Task: estimate the DFT-r2SCAN result for monoclinic CoMnO12V4 in C2.
Answer: total spin moment 2.00 μB/formula unit

Task: estimate the B3LYP result for A15 IrTi3.
Answer: total spin moment 1.50 μB per formula unit

Task: estimate the DFT-r2SCAN result for rhombohedral Ag3Bi2Cs3 in R-3m.
Answer: magnetic moment 0.00 μB per formula unit

Task: estimate the DFT-r2SCAN result for orthorhombic IrNTi3 in Cmcm.
Answer: total spin moment per formula unit 0.00 μB

Task: estimate the r2SCAN+U result for orthorhombic F3OW in P212121.
Answer: total magnetic moment per formula unit 0.00 μB

Task: estimate the DFT-r2SCAN result for orthorhombic F4LiOTa in Pnma.
Answer: total magnetic moment per formula unit 0.00 μB

Q: What does DFT-PBE give for cubic HfMn2 in Fd-3m?
A: The total spin moment is 1.46 μB per formula unit.

Task: estimate the DFT (LDA) result for PdPtGe2Se2 in P21.
Answer: magnetic moment 0.00 μB/formula unit

Task: estimate the DFT-r2SCAN result for trigonal CuLi2O3 in P3112.
Answer: total magnetic moment 1.00 μB per formula unit

Q: What does DFT-r2SCAN give for tetragonal Ru4Si3 in I4/mmm?
A: The net moment per formula unit is 0.00 μB.

Task: estimate the PBE0 result for orthorhombic BaLa2O7U in Cmcm.
Answer: total magnetic moment 0.00 μB per formula unit

Task: estimate the r2SCAN+U result for monoclinic Fe6Ni5O16Ti in P2/m.
Answer: total magnetic moment 0.00 μB/formula unit

Task: estimate the DFT-r2SCAN result for SrNd2Ga2O7 in Cc (remark: 4f moments left out).
Answer: magnetic moment 0.00 μB per formula unit

Q: What does PBE+D3(BJ) give for orthorhombic Al2Ce2GeSi in Imm2 (remark: another spin order may be lower)?
A: The total magnetic moment is 1.7 μB/formula unit.

Task: estimate the revTPSS result for tetragonal BMn2 in I4/mcm (remark: in its own antiferromagnetic order).
Answer: magnetic moment per formula unit 0.00 μB

Q: What does WC give for trigonal CdEu2In6 in P-3m1 (remark: another spin order may be lower)?
A: The total spin moment is 13.98 μB per formula unit.

Task: estimate the DFT-r2SCAN result for PdHf2O5 in P2/m.
Answer: total spin moment 0.00 μB per formula unit

Task: estimate the DFT-r2SCAN result for hexagonal Lu6MoSb2 in P-62m.
Answer: net moment per formula unit 0.00 μB

Task: estimate the DFT-r2SCAN result for Ga4Al12SiAs15 in I-43m.
Answer: magnetic moment 0.00 μB per formula unit

Task: estimate the PBEsol+SOC result for tetragonal MnNi4Pd3 in I4/mmm (remark: another spin order may be lower).
Answer: magnetic moment per formula unit 6.76 μB

Q: What does v2-sregTM give for Sc2MnCuGe4 in Amm2 (remark: another spin order may be lower)?
A: The magnetic moment is 1.49 μB/formula unit.

Task: estimate the PBEsol+U result for cubic BaCrO6SrTa in F-43m (remark: not the ground state).
Answer: magnetic moment 3.0 μB per formula unit

Task: estimate the r2SCAN+rVV10 result for BaGeF6 in R-3m.
Answer: magnetic moment 0.00 μB/formula unit

Task: estimate the DFT-HSE06 result for trigonal Mg2O9Sc2Sn2 in P-3c1.
Answer: total spin moment 0.00 μB per formula unit